Calculated properties

compound & space group & case & functional & result \\
\hline
Ba3S5Zr & I4/mcm & - & r²SCAN+rVV10 & avg. Bader vol. (Ba) 26.7 Å³; avg. Bader vol. (Zr) 14.3 Å³; avg. Bader vol. (S) 32.5 Å³ \\
hexagonal Pt3U(0001) surface & - & 7.4 Å slab & LDA & WF 4.67 eV \\
Mo2TeS3 & P3m1 & - & r²SCAN and r²SCAN+rVV10 & highest polar LO phonon frequency 457 cm⁻¹ \\
InAl3N2P2 & P3m1 & on the lattice of GaAl3N2P2 & HISS & lowest q = 0 optical phonon frequency ν_opt (minus sign if imaginary) 71.10 cm⁻¹ \\
CsZn4Ga3Al2Te3Se9 & P1 & - & r²SCAN+rVV10 & enthalpy of formation -0.84 eV/atom \\
Ga5Ge & Cmmm & - & r2SCAN & shortest Ga–Ga distance 2.78 Å; closest Ga–Ge contact distance 2.80 Å \\
Ba0.35Ca0.65MoO4 & I4_1/a & configurationally random alloy & r2SCAN & mean Ba–O NN distance 2.70 Å; mean Ca–O NN distance 2.51 Å \\
KTl(CN)4 & I41/a & - & r2SCAN & CBM effective mass 3.80 m₀ \\